DFT results

compound & symmetry & functional & result \\
\hline
MgCoNiSn & F-43m & r2SCAN meta-GGA & μ_0M 0.29 T; Fermi-level spin polarization 17 % \\
BaNi2Ir & R-3m & r2SCAN meta-GGA & μ_0M 0.11 T; Fermi-level spin polarization -80 % \\
Na2MnCrTe4 & P2/m & r²SCAN+rVV10 & μ_0M 0.39 T; Fermi-level spin polarization 99 % \\
Rb3Ce3ZrSe8 & R-3m & r²SCAN+rVV10 & μ_0M 0.069 T \\